NaTl2BiI6 in R3
functional: HSE12s
calculated max. energy gap near E_F: 2.995 eV
calculated occupied-unoccupied gap: 2.995 eV

Mg3BN3 in P4/mmm
functional: r²SCAN+rVV10
calculated max. energy gap near E_F: 0.607 eV
calculated occupied-unoccupied gap: 0.607 eV

AlSb in F-43m, Pb substituting for Al, 1 in 27
functional: r2SCAN
calculated max. energy gap near E_F: 0.420 eV
calculated occupied-unoccupied gap: 0.000 eV
experiment: undoped AlSb (F-43m): band gap = 1.6 eV (300 K)

AlRbC2O6 in R-3
functional: DD-RSH-CAM
calculated max. energy gap near E_F: 10.11 eV
calculated occupied-unoccupied gap: 10.11 eV

ordered In0.125Al0.875N in Pm, neutral V_{N} (site 3 of 8), 32-atom cell
functional: r²SCANh
remark: doubtful: the moment doesn't fit the electron count, so bands are partly filled on this k-mesh
calculated max. energy gap near E_F: 2.528 eV
calculated occupied-unoccupied gap: 0.000 eV
total spin magnetic moment of the cell: 0.750 μ_B
largest local spin magnetic moment μ_spin: 0.043 μ_B

InCaO2Cl in C2/m, Ga_{In}, 1 in 6
functional: HISS
calculated max. energy gap near E_F: 5.391 eV
calculated occupied-unoccupied gap: 5.391 eV

Ga5InSe5S in Cm, neutral V_{Ga} (site 2 of 5), 36-atom cell
functional: rVV10
calculated max. energy gap near E_F: 0.377 eV
calculated occupied-unoccupied gap: 0.000 eV

Sn3Si5 in Fmm2, As substituting for Si (site 3 of 3), 1 in 20
functional: HSE06
calculated max. energy gap near E_F: 0.378 eV
calculated occupied-unoccupied gap: 0.000 eV

Al2Ga3ScN6 in P-4m2
functional: GW (G0W0 from r²SCAN)
calculated max. energy gap near E_F: 3.791 eV
calculated occupied-unoccupied gap: 3.791 eV

SnCaSr2Te4 in P2/m, Al_{Sn}, 1 in 4
functional: M08-HX
remark: doubtful: a hybrid seldom loses a moment, so this one has probably kept a false state from its start
calculated max. energy gap near E_F: 1.593 eV
calculated occupied-unoccupied gap: 0.000 eV
total spin magnetic moment of the cell: 0.000 μ_B
largest local spin magnetic moment μ_spin: 0.000 μ_B

VSc2O5 in I-4
functional: r²SCAN+rVV10
calculated max. energy gap near E_F: 1.828 eV
calculated occupied-unoccupied gap: 0.124 eV

MgCd3S4 in P-4m2, Be substituting for Mg, 1 in 4
functional: HSE06
calculated max. energy gap near E_F: 2.558 eV
calculated occupied-unoccupied gap: 2.558 eV